Simulation summary

Q: What does r2SCAN with HSE06 band edges give for antisite nitrogen on the fluorine sublattice in Y(CN2)F (space group #11)?
A: The (−1/−2) double acceptor level above the valence band is 2.74 eV and the (−1/−2) double acceptor level below the conduction band is 1.82 eV.